[r2SCAN+rVV10] Al2Se2S (space group I41md): elastic constant C11 = 83.0 GPa, elastic constant C12 = 14.5 GPa, elastic constant C13 = 11.2 GPa, elastic constant C33 = 50.2 GPa, elastic constant C44 = 20.5 GPa, elastic constant C66 = 2.9 GPa
[r²SCAN] Rh4Zn2GaGe (space group P4/mmm): elastic constant C11 = 337 GPa, elastic constant C12 = 146 GPa, elastic constant C13 = 154 GPa, elastic constant C33 = 327 GPa, elastic constant C44 = 93.4 GPa, elastic constant C66 = 85.7 GPa